Computed values

With r2SCAN+rVV10, we obtain for the (010) surface of SrLaAgSeS2 [Cmcm] (ending in Sr over 2 S) a surface energy γ of 0.70 J m-2. With r2SCAN+rVV10, we obtain for a (010)-oriented surface of cobalt zinc gallium germanide (Co2ZnGa4Ge) [Pm] (spin-paired calculation) a surface energy γ of 1.39 J m-2. Calculations on a (110)-oriented surface of RhCoZnAl intermetallic [F-43m] (slab thickness = 8.2 Å) with HSE12s (remark: doubtful: it includes the strain energy of another functional's geometry) yield a surface energy γ of -0.13 J m-2. With r²SCAN, we obtain for a (100)-oriented surface of yttrium indium silicide (Y6InSi2) [Immm] a surface energy γ of 1.22 J m-2. Calculations on the (001) surface of YMgCo2Ni2 [Imm2] with r²SCAN yield a surface energy γ of 1.80 J m-2. Calculations on the (311) surface of Suzuki-type Li6MgBr8 [Fm-3m] with r²SCAN yield a surface energy γ of 0.26 J m-2. Calculations on the (100) ScCo2BSi surface [I4mm] (slab thickness = 3.6 Å) with PBEsol yield a surface energy γ of 2.65 J m-2. With r²SCAN, we obtain for a (01-18)-oriented surface of hafnium titanium carbide (HfTi2C2) [R-3m] a surface energy γ of 1.95 J m-2. Calculations on the (111) surface of Ti13Rh4Pt15N6 [Pm-3m] with PBEsol yield a surface energy γ of 2.27 J m-2. With r²SCAN, we obtain for the (10-11) surface of TlMo6S8 [R-3] (ending in half a plane of Tl over S) a surface energy γ of 0.34 J m-2. With r²SCAN, we obtain for a (120)-oriented surface of potassium lithium lead oxide (KLi3PbO4) [P-1] (terminated by Li over Li, Li and 3 O) a surface energy γ of 0.63 J m-2. With HISS, we obtain for a (101)-oriented surface of FeAu4 intermetallic [I4/mmm] (slab thickness = 8.4 Å) (remark: doubtful: it includes the strain energy of another functional's geometry) a surface energy γ of 1.16 J m-2.